{"formula": "melilite-type La2Be2GeO7", "xc": "DFT-r2SCAN", "remark": "signs depend on the cell's orientation", "electro-optical coefficient r41 [pm/V]": -0.31, "electro-optical coefficient r63 [pm/V]": -0.24}
{"formula": "Sc2PdCuGa4", "sg": "Amm2", "xc": "DFT-r2SCAN", "critical temperature Tc (Coulomb pseudopotential μ* = 0.10) [K]": 0.00, "critical temperature Tc (Coulomb pseudopotential μ* = 0.16) [K]": 0.00}
{"formula": "Pd4Te", "sg": "Fdd2", "xc": "DFT-r2SCAN", "σ_abs/V for a small spherical nanoparticle in water at λ = 400–700 nm [μm²/μm³]": 18, "σ_abs/V for a small spherical nanoparticle in water at λ = 700–1350 nm [μm²/μm³]": 5.0}
{"formula": "Mn3FeGe4", "sg": "R3", "case": "double counting: fixed, bands: pbesol, kelvin: 300", "xc": "PBEsol+DMFT at 300 K with a fixed double counting, paramagnetic", "computed paramagnetic-phase band gap from dynamical mean-field theory [eV]": 0.0, "correlation-induced mass enhancement calculated with DMFT": 5.49, "linear specific-heat coefficient γ (DMFT, per f.u.) [mJ/(mol K²)]": 165.6, "largest long-lived local moment along one axis in paramagnetic DMFT [μB]": 1.77, "maximum DMFT instantaneous local moment √⟨m_z²⟩ [μB]": 2.61}
{"formula": "Sr2AgAuSb2", "sg": "P-6m2", "xc": "r2SCAN+rVV10", "DOS at the Fermi level [per eV per atom]": 0.014}
{"formula": "HgZnTe2", "sg": "I-42d", "case": "at 4.5 GPa", "xc": "MACE-MPA-0 (machine-learned potential)", "lowest Γ-point phonon frequency excluding acoustic modes (imaginary reported as negative) [cm^-1]": 17.55}
{"formula": "Ag2GeS3", "sg": "Cmc21", "case": "hydrogen at an interstitial site (H_i), at the defect's most favorable μ limit", "xc": "r2SCAN with HSE06 band edges", "defect formation enthalpy with the Fermi energy at midgap [eV]": 1.07}
{"formula": "Zr6In5Sn", "sg": "Immm", "xc": "DFT-r2SCAN", "mean Bader effective charge QB of Zr [e]": 0.88, "mean Bader effective charge QB of In [e]": -0.83, "mean Bader effective charge QB of Sn [e]": -1.13}
{"formula": "WCrNiIr", "sg": "Pmmm", "xc": "DFT-r2SCAN", "reflectivity (450 nm) [%]": 64, "reflectivity (550 nm) [%]": 64, "reflectivity (633 nm) [%]": 64, "reflectivity (650 nm) [%]": 64}
{"formula": "MgZr3C", "sg": "Pm-3m", "case": "spin-orbit: if heavy", "xc": "phonons alone in r2SCAN, at 300 K", "phonon-limited electrical resistivity at 300 K [μΩ·cm]": 33.01, "electron λ_mfp (300 K, r2SCAN, any SOC correction applied) [nm]": 5.2}
{"formula": "ScNbRu2", "sg": "Fm-3m", "xc": "DFT-r2SCAN", "remark": "metallic, and in good metals electrons carry most of the heat", "B/G": 2.09, "longitudinal acoustic velocity [km s⁻¹]": 6.20, "shear sound velocity [km s⁻¹]": 3.35, "Debye velocity [km s⁻¹]": 3.74, "Debye temperature [K]": 442, "glass limit of κ_lat [W/mK]": 1.1}
{"formula": "NiPt2", "sg": "P-3m1", "xc": "DFT-r2SCAN", "average imaginary part of the interband relative permittivity (800–2500 nm)": 55}
{"formula": "Y3Ga7Al2", "sg": "Cmmm", "xc": "DFT-r2SCAN", "reflectivity (450 nm) [%]": 62, "reflectivity (550 nm) [%]": 61, "reflectivity (633 nm) [%]": 61, "reflectivity (650 nm) [%]": 61}
{"formula": "CrCoFe6Pt2Ni6", "sg": "Cm", "xc": "DFT-PBEsol", "remark": "doubtful", "near-Fermi-level density of states (DOS, window half-width ≈ 0.4 eV) [states/eV per atom]": 1.087, "spin polarization near the Fermi level [%]": -42.53, "maximum local spin moment [μB]": 2.656}
{"formula": "Li5AsSe4Br2", "sg": "Amm2", "case": "(010) surface", "xc": "r2SCAN+rVV10", "surface ionization energy [eV]": 6.2}
{"formula": "SnS2", "sg": "R-3m", "case": "hafnium-on-tin substitution (Hf_Sn) (site 2 of 2), 1-in-12 replacement", "xc": "rVV10", "substitution energy [eV]": -3.0}